Calculations on Sr2Pd3PtIn4 (P-4m2) with r²SCAN yield an ω_p of 4.64 eV, a root-mean-square Fermi velocity of 6.39 ×10⁵ m/s, a resistivity–mean free path product (ρλ) of 15.4 ×10⁻¹⁶ Ω m², a minimum unscreened plasma frequency of 3.30 eV, a plasma frequency along the direction where it is highest of 5.18 eV and a ρλ product along the best axis of 12.1 ×10⁻¹⁶ Ω m².